Computed values

DFT-r2SCAN run on Sc4Ni2RhAu (R-3m) finished: absorption cross section per unit volume of a small sphere in water from 400 to 700 nm = 23 μm²/μm³, absorption cross section per unit volume of a small sphere in water from 700 to 1350 nm = 7.7 μm²/μm³
DFT-r2SCAN run on Zn₃PtIr₂Y₂La (No. 38) finished: absorption cross section per unit volume of a small sphere in water from 400 to 700 nm = 15 μm²/μm³, absorption cross section per unit volume of a small sphere in water from 700 to 1350 nm = 4.5 μm²/μm³
DFT-r2SCAN run on Ca3Cu2Ga9 (Immm) finished: absorption cross section per unit volume of a small sphere in water from 400 to 700 nm = 11 μm²/μm³, absorption cross section per unit volume of a small sphere in water from 700 to 1350 nm = 3.6 μm²/μm³
DFT-r2SCAN run on GaAg₃Y (No. 59) finished: absorption cross section per unit volume of a small sphere in water from 400 to 700 nm = 19 μm²/μm³, absorption cross section per unit volume of a small sphere in water from 700 to 1350 nm = 6.6 μm²/μm³
DFT-r2SCAN run on Zn₂Ir₂La (No. 123) finished: absorption cross section per unit volume of a small sphere in water from 400 to 700 nm = 16 μm²/μm³, absorption cross section per unit volume of a small sphere in water from 700 to 1350 nm = 3.8 μm²/μm³
DFT-r2SCAN run on DyNiGe2 (Cmcm) finished: absorption cross section per unit volume of a small sphere in water from 400 to 700 nm = 15 μm²/μm³, absorption cross section per unit volume of a small sphere in water from 700 to 1350 nm = 6.7 μm²/μm³
DFT-r2SCAN run on Zr6RuAs2 (P-62m) finished: absorption cross section per unit volume of a small sphere in water from 400 to 700 nm = 14 μm²/μm³, absorption cross section per unit volume of a small sphere in water from 700 to 1350 nm = 4.2 μm²/μm³
r²SCAN+rVV10 run on Ba8Cu3In4N5 (Immm) finished: absorption cross section per unit volume of a small sphere in water from 400 to 700 nm = 15 μm²/μm³, absorption cross section per unit volume of a small sphere in water from 700 to 1350 nm = 5.6 μm²/μm³
DFT-r2SCAN run on GeVS₂ (No. 194) finished: absorption cross section per unit volume of a small sphere in water from 400 to 700 nm = 18 μm²/μm³, absorption cross section per unit volume of a small sphere in water from 700 to 1350 nm = 5.6 μm²/μm³
DFT-r2SCAN run on TaVSi (P-62m) finished: absorption cross section per unit volume of a small sphere in water from 400 to 700 nm = 11 μm²/μm³, absorption cross section per unit volume of a small sphere in water from 700 to 1350 nm = 2.9 μm²/μm³
DFT-r2SCAN run on Zn₄Sr₃Ge₂ (No. 12) finished: absorption cross section per unit volume of a small sphere in water from 400 to 700 nm = 24 μm²/μm³, absorption cross section per unit volume of a small sphere in water from 700 to 1350 nm = 5.6 μm²/μm³
DFT-r2SCAN run on Pd₄Cu₃O₁₂ (No. 204) finished: absorption cross section per unit volume of a small sphere in water from 400 to 700 nm = 13 μm²/μm³, absorption cross section per unit volume of a small sphere in water from 700 to 1350 nm = 5.3 μm²/μm³